DFT results

NaCl-type thulium bismuthide, holes; HSE06; absolute Seebeck coefficient S(T = 300 K) at doping level N = 1e+18 cm⁻³ -5 uV/K; absolute Seebeck coefficient S(T = 300 K) at doping level N = 1e+19 cm⁻³ -5 uV/K; absolute Seebeck coefficient S(T = 300 K) at doping level N = 1e+20 cm⁻³ -5 uV/K; absolute Seebeck coefficient S(T = 300 K) at doping level N = 1e+21 cm⁻³ 6 uV/K
Ba$_{3}$MgRe$_{2}$O$_{9}$ (P$\bar{3}$m1, no. 164); r2SCAN; formation enthalpy -2.59 eV atom⁻¹